## Pd7AuP2 [I4/mmm]
DFT (r2SCAN) results
electronic density of states at the Fermi level N(EF): 0.52 per eV per atom

## C2H4AgN3S2 [P21/c]
r2SCAN+rVV10 results
electron occupation of the 1s subshell per hydrogen atom: 0.5
H 1s-band center vs. VBM (occupied states): -8.71 eV
electron occupation of the 3p subshell per sulfur atom: 4.4
S 3p-band center vs. VBM (occupied states): -2.88 eV

## barium nickel fluoride [Cmc21]
r2SCAN+U and HSE06 results
highest electromechanical coupling k² in the thickness-shear mode: 11.7 %
maximum clamped-film piezoelectric constant e31,f: 0.87 C/m²
maximum harvesting FOM (e31,f)²/(ε_0ε_r): 6.8 GPa

## HfO2 covered by crystalline AlIr
DFT (r2SCAN) results
remark: a learned potential made the glass
metal work function after separation from the dielectric: 4.545 eV
unrelaxed W_sep: 2.724 J m-2

## CoIr2 [Cmcm]
DFT (r2SCAN) results
remark: metallic, and in good metals electrons carry most of the heat
Pugh's ratio B/G: 1.74
vl: 5.34 km s⁻¹
shear-wave speed cs: 3.05 km s⁻¹
average acoustic velocity: 3.38 km s⁻¹
ΘD: 426 K
κ_min: 1.1 W/(m K)

## CsCeO(AsO4) [C2/c]
r2SCAN shifted to the HSE06 gap results
long-wavelength refractive index: 1.84
ion-clamped dielectric constant: 3.37
real refractive index (589 nm): 1.88
birefringence in the long-wavelength limit: 0.170
birefringence at a wavelength of 589 nm: 0.185
Abbe number (νd): 25

## Sc3Mo2Si3 [P63/mcm]
DFT (r2SCAN) results
average interband ε₂ between 800 and 2500 nm: 34

## CaRh4Zn8 [I4/mmm]
DFT (r2SCAN) results
formation energy from the elements: -0.43 eV/atom

## Mg8Rh2Au [C2/m]
DFT (r2SCAN) results
Im ε_inter at ħω = 0.5 eV: 75
Im ε_inter at ħω = 0.75 eV: 60
Im ε_inter at ħω = 1 eV: 33
Im ε_inter at ħω = 1.25 eV: 26
Im ε_inter at ħω = 1.5 eV: 19
Im ε_inter at ħω = 2 eV: 16

## NiIr2O6 [P42/mnm]
r2SCAN+U results
orbital-resolved DOS at EF for Ni 3d (eV⁻¹ per Ni atom): 0.18
orbital-resolved DOS at EF for Ir 5d (eV⁻¹ per Ir atom): 0.55
orbital-resolved DOS at EF for O 2p (eV⁻¹ per O atom): 0.21

## Mg3SSe2 [P3m1]
PET-OMAD-S (machine-learned potential) results
B0: 48 GPa

## Li6TiI8 [R-3m]
r2SCAN+U+rVV10 results
electron effective mass mn* (density of states): 6.6 m_0
Nc at 300 K: 4.2e+20 per cm³
CB1–CB2 separation within the CBM spin channel: 0.71 eV
hole effective mass mp*: 16 m_0
density-of-states mass md* for holes: 12 m_0
effective density of states for holes at T = 300 K: 1e+21 per cm³

## Sc4Ru2RhIn [R-3m]
DFT (r2SCAN) results
dip position in the reflection spectrum: 470 nm
R_min at the reflectivity dip: 38 %

## Ca4VO5 [C2/m]
DFT (r2SCAN) results
B0: 125 GPa

## NaY(CO3)F2 [Pnma]
hybrid DFT (HSE06) results
calculated electronic band gap: 7.34 eV

## GeV2O7 [Pa-3]
hybrid DFT (HSE06) results
calculated direct band gap: 3.95 eV

## antimony trisulfide [P21/m], (011) face, terminated by S over S and S
r2SCAN+rVV10 results
scalar surface stress ½ Tr f (positive if tensile): -0.3 N/m

## Cu3O2(BO3) [P21/c]
hybrid DFT (HSE06) results
calculated electronic band gap: 1.13 eV

## Sc(SO4)Cl [P4/nmm]
r2SCAN shifted to the HSE06 gap results
long-wavelength refractive index: 1.72
ion-clamped dielectric constant: 2.95
real refractive index (589 nm): 1.74
birefringence in the long-wavelength limit: 0.093
birefringence at a wavelength of 589 nm: 0.104
Abbe number (νd): 42

## Zr6PtSi2 [P-62m]
rSCAN results
average volume per atom: 19.9 Å^3/atom

## TiMo3S5Se3 [Cm], neutral sulfur antisite on the molybdenum site (site 2 of 3), 24-site supercell
r2SCAN+D3(BJ) results
avg. 1NN radial relaxation around the defect (+ outward, − inward): 0.133 Å
maximum change in position of a host atom: 0.352 Å

## FrFeF6 [R-3m]
r2SCAN+U shifted to the HSE06 gap results
direct-transition absorption onset at α = 1 × 10⁴ cm⁻¹: 4.11 eV
calculated onset energy in excess of the band gap Eg: 0.06 eV
direct-transition absorption onset at α = 10 × 10⁴ cm⁻¹: 4.60 eV
optical absorption coefficient for vertical transitions at a wavelength of 589 nm: 0.00 per μm
theoretical maximum power conversion efficiency of a 0.5 μm thick solar cell from direct absorption: 0.0 %

## Ba2SrS3 [P-3m1]
r2SCAN+rVV10 results
formation energy from the elements: -2.45 eV/atom

## Sr2YAgSe4 [P2/m]
r2SCAN+rVV10 results
first-neighbor distance r(Y–Se): 2.87 Å
first-neighbor distance r(Ag–Se): 2.93 Å
first-neighbor distance r(Sr–Se): 3.03 Å

## V4CuGaC2 [P-6m2]
DFT (r2SCAN) results
ρλ along the worst axis: 42.3 ×10⁻¹⁶ Ω m²

## La3Ru8B6 [Fmmm]
DFT (r2SCAN) results
calculated electronic band gap: 0.00 eV
experiment: band gap 0 eV (a metal, no gap)

## TaIrGe [P-6m2]
DFT-PBEsol results
phonon-limited in-plane resistivity ρab at 300 K: 18.81 μΩ·cm
phonon resistivity ρph parallel to c at T = 300 K: 21.23 μΩ·cm
dimensionless electron–phonon coupling λel-ph: 0.255
electron mean free path (EMFP) at 300 K: 12.24 nm

## GaSn2Sb [I-42d], Pb substituting for Ga, 1 in 8
hybrid DFT (HSE06) results
mean density of states in a window of roughly ±0.4 eV centred on EF: 0.178 states/eV per atom

## beta-lithium aluminide
DFT (r2SCAN) results
magnetic moment: 0.00 μB/atom

## MoFe2P12 [Pbcn]
DFT (r2SCAN) results
first-neighbor distance r(Fe–P): 2.15 Å
shortest P–P distance: 2.23 Å
first-neighbor distance r(Mo–P): 2.48 Å

## ScZrZn2Ga2 [P-3m1]
DFT (r2SCAN) results
orbital-resolved DOS at EF for Sc 3d (eV⁻¹ per Sc atom): 0.86
orbital-resolved DOS at EF for Zr 4d (eV⁻¹ per Zr atom): 0.88
orbital-resolved DOS at EF for Zn 3d (eV⁻¹ per Zn atom): 0.014
orbital-resolved DOS at EF for Ga 4s (eV⁻¹ per Ga atom): 0.008
orbital-resolved DOS at EF for Ga 4p (eV⁻¹ per Ga atom): 0.17

## ZnLaAg2 [R-3m]
hybrid DFT (HSE06) results
Debye temperature derived from elastic moduli: 205.5 K